Simulation summary

B2NAs (space group Pm, No. 6); GFN1-xTB (tight binding); unit cell volume: 118.9 Å³; number of formula units Z: 3; volume per atom: 9.911 Å³
Sr3GdRhO6 (space group R-3c, No. 167); DFT-r2SCAN; unit cell volume (hexagonal axes): 947.8 Å³; number of formula units Z: 6
LuH2Se2Cl (space group P21/m, No. 11); DFT-HSE06; unit cell volume: 258.5 Å³; number of atoms in the cell: 12
Fe3Al5 (space group P4/mmm, No. 123); PET-OMat-S (machine-learned potential); volume of the conventional unit cell: 100.2 Å³; number of formula units Z: 1
CoPtGeSi (space group P4mm); SCAN; unit cell volume (Z = 1): 53.17 Å³
Ti3RhPd2 (space group Pmmm, No. 47); DFT-r2SCAN; cell volume V (6 atoms): 91.26 Å³
HfNbF6 (space group I4/mmm); DFT-r2SCAN; volume of the conventional unit cell: 283.9 Å³; number of atoms in the cell: 16
ErScCuZn (space group P4/nmm, No. 129); DFT-PBEsol; cell volume V (Z = 2): 149.4 Å³; volume per atom: 18.67 Å³
SrCoSc2S6 (space group C2/m, No. 12); DFT-r2SCAN; unit cell volume (40 atoms): 857.6 Å³
MnFe5PtCo (space group Amm2); MACE-MPA-0 (machine-learned potential); volume of the unit cell: 200.5 Å³; number of atoms in the cell: 16
CaYSeS (space group R3m); r2SCAN+rVV10; cell volume (hexagonal axes, 12 atoms): 275.9 Å³
MgCd2ZnO4 (space group C2/m, No. 12); DFT-r2SCAN; cell volume V (16 atoms): 180.0 Å³